Simulation summary

[r2SCAN+rVV10] Fr2TcBr6 (Fm-3m): largest sphere-integrated spin magnetic moment = 2.21 μ_B
[r2SCAN shifted to the HSE06 gap] K2Np3O8(TeO3)2 (P-1): RI at 589 nm (7° from the c axis) = 1.88, real part of the refractive index at 589 nm with the electric field 38° off the b axis = 1.96, n (λ = 589 nm, E at 22° to a) = 2.01
[LDA] TaV3Te8 (P-6m2), neutral Te vacancy (site 2 of 4), 36-atom cell, from the pure elements (remark: doubtful: it includes the strain energy of another functional's geometry): E_f = 1.83 eV
[r²SCAN] TaNbRh2 (P4/mmm): bulk elastic modulus = 245 GPa
[r²SCAN] BaPtO3 (C2/m): volume per atom = 14.6 A^3/atom
[r²SCAN] CaCu6Sn2 (P4/mmm): interband contribution to ε2 at 3 eV = 7.5, interband contribution to ε2 at 5 eV = 6.1
[HSEsol] Tl2SeBr4 (I4/mmm): ε(0) = 15.4
[r2SCAN+rVV10] CrH16C8O2Br2 (P-1): mean onsite force constant of the chromium atoms = 149 N/m, mean onsite force constant of the hydrogen atoms = 228 N/m, mean onsite force constant of the carbon atoms = 801 N/m, mean onsite force constant of the oxygen atoms = 424 N/m, mean onsite force constant of the bromine atoms = 53 N/m
[PBEsol+DMFT] Cs2CrClBr5 (I4mm), -2.4% biaxial strain in the (001) plane: largest long-lived d-shell local moment in the paramagnetic state = 3.140 μ_B, maximum short-time (τ = 0) d-shell moment = 3.373 μ_B
[r2SCAN+U] Mn5Sc3Ti4O16 (P1): formation energy per atom = -2.98 eV per atom
[r2SCAN+U] Na2NiFeF7 (Imma): Vzz at the Ni nucleus = -2.71 ×10²¹ V/m², EFG asymmetry parameter η at the Ni site = 0.05, Ni quadrupolar coupling constant CQ (absolute value) = 10.6 MHz, maximum nickel nuclear quadrupole resonance (NQR) frequency = 5.31 MHz, Vzz at the Fe nucleus = 3.18 ×10²¹ V/m², EFG asymmetry parameter η at the Fe site = 0.33
[AK13] ScGaInYN4 (Pm): calculated energy band gap = 2.51 eV